Simulation summary

PBEsol gives Ta3Ru [Immm] a unit cell volume of 131.8 Å³ and a number of formula units Z of 2.
r2SCAN+rVV10 predicts that CdAs2 [Pna21] has a volume of the conventional unit cell of 324.2 Å³ and a number of formula units Z of 4.
PBE+U gives NaCoGeO4 [#180] a unit cell volume of 325.5 Å³, a number of atoms in the cell of 21 and a volume per atom of 15.50 Å³.
r2SCAN predicts that Ca4CrN4 [#62] has a conventional cell volume of 593.3 Å³ and a number of formula units Z of 4.